PBEsol run on Ir2NiCu2Al5 (Amm2) finished: unit cell volume (20 atoms) = 257.8 Å³
PBEsol run on monoclinic hafnium tin oxide HfSn3O8 (C2/m, No. 12) finished: volume of the unit cell (Z = 2) = 294.4 Å³, volume per atom = 12.27 Å³
LDA run on monoclinic magnesium zinc oxide MgZn2O3 (Cm, No. 8) finished: volume of the conventional unit cell = 273.7 Å³, number of atoms in the cell = 24
PBEsol run on orthorhombic niobium tantalum carbide Nb2TaC3 (Immm, No. 71) finished: unit cell volume = 131.9 Å³, number of atoms in the cell = 12
PET-OMAD-S (machine-learned potential) run on vacancy-ordered double perovskite rubidium hexabromotitanate(IV) finished: unit cell volume = 1124 Å³, number of atoms in the cell = 36
r²SCAN run on monoclinic TaPt3 intermetallic (P21/m, No. 11) finished: unit cell volume (Z = 4) = 250.7 Å³
r²SCAN run on orthorhombic Te2Cl (ditellurium chloride) (Pnma, No. 62) finished: volume of the conventional unit cell (Z = 8) = 792.0 Å³, volume per atom = 33.00 Å³
PBEsol run on La3Pt3Ni (Imm2) finished: unit cell volume (14 atoms) = 317.8 Å³, volume per atom = 22.70 Å³
PBE run on rhombohedral Sn3ZnSeTe3 (R3m, No. 160) finished: conventional cell volume (hexagonal axes, 24 atoms) = 948.7 Å³
RPBE run on trigonal Be3Zn3SSe5 (P3m1, No. 156) finished: unit-cell volume (12 atoms) = 243.8 Å³
PBE+D3(BJ) run on monoclinic Bi2Br3I3 (Cm, No. 8) finished: unit cell volume = 630.2 Å³, number of formula units Z = 2, volume per atom = 39.38 Å³
r²SCAN run on monoclinic Sc2Zr4GeSe12 (C2/m, No. 12) finished: conventional cell volume (38 atoms) = 1001 Å³
r2SCAN+U run on triclinic Nd3Cu2Ti(PO4)(SO4)3(TeO3)4 (P1, No. 1) finished: unit cell volume = 577.5 Å³, number of formula units Z = 1
PBE+D3(BJ) run on monoclinic NbOBrI (C2, No. 5) finished: volume of the unit cell (Z = 4) = 401.2 Å³
MACE-MPA-0 (machine-learned potential) run on delafossite YCuO2 (R-3m, No. 166) finished: unit-cell volume (hexagonal axes, Z = 3) = 191.0 Å³, volume per atom = 15.91 Å³
HSE06 run on Pb5S4Te (R-3m) finished: unit cell volume (hexagonal axes, 30 atoms) = 841.0 Å³, volume per atom = 28.03 Å³
HSE06 run on tetragonal Mg3Cu4Al intermetallic (I4/mmm, No. 139) finished: cell volume V = 239.2 Å³, number of atoms in the cell = 16, volume per atom = 14.95 Å³
MACE-MPA-0 (machine-learned potential) run on monoclinic nickel bismuth tin oxide NiBi2SnO6 (Cm, No. 8) (remark: not the ground state) finished: unit-cell volume (Z = 2) = 283.4 Å³
r2SCAN+D3(BJ) run on trigonal InB5N5P (P3m1, No. 156) finished: cell volume (12 atoms) = 125.3 Å³
PBEsol run on tetragonal CuAl3P2Se2 (P-4m2, No. 115) finished: volume of the conventional unit cell = 166.9 Å³, number of formula units Z = 1
r2SCAN+U run on Ca2Mn(AsO4)2·2H2O (P-1) finished: cell volume V (Z = 1) = 206.0 Å³
r²SCAN run on monoclinic SrGeN2 (C2/c, No. 15) finished: unit cell volume (16 atoms) = 261.6 Å³, volume per atom = 16.35 Å³
HSE06 run on BaAl2Se2S2 (Cccm) finished: conventional cell volume = 774.8 Å³, number of atoms in the cell = 28
PBE run on tetragonal strontium niobium oxide SrNbO3 (I4/mcm, No. 140) finished: cell volume = 267.0 Å³, number of atoms in the cell = 20, volume per atom = 13.35 Å³